{"formula": "Sr2HfTiO6", "sg": "P4/mmm, no. 123", "xc": "GGA-PBEsol", "unit cell volume [Å³]": 127.8, "number of formula units Z": 1}
{"formula": "VWO5", "sg": "I4mm, no. 107", "xc": "SevenNet-0 (machine-learned potential)", "unit cell volume [Å³]": 246.1, "number of atoms in the cell": 14, "volume per atom [Å³]": 17.58}
{"formula": "SnHg3Hf4O12", "sg": "Im-3", "xc": "GGA-PBEsol", "unit cell volume [Å³]": 516.5, "number of atoms in the cell": 40, "volume per atom [Å³]": 12.91}
{"formula": "Na2PtO3", "sg": "C2/m, no. 12", "xc": "GGA-PBEsol", "unit cell volume [Å³]": 270.1, "number of atoms in the cell": 24}
{"formula": "W2Al3", "sg": "I4/mmm, no. 139", "xc": "GGA-PBEsol", "unit cell volume [Å³]": 152.3, "number of formula units Z": 2, "volume per atom [Å³]": 15.23}
{"formula": "Ti2Ta2Ir", "sg": "I4/mmm, no. 139", "xc": "r²SCAN", "unit cell volume [Å³]": 163.7, "number of formula units Z": 2}
{"formula": "K5NI2", "sg": "P4/mmm, no. 123", "xc": "GGA-PBE", "unit cell volume [Å³]": 306.3, "number of formula units Z": 1}
{"formula": "Ru2O3", "sg": "R-3c, no. 167", "xc": "LDA", "unit cell volume (hexagonal axes, 30 atoms) [Å³]": 302.6}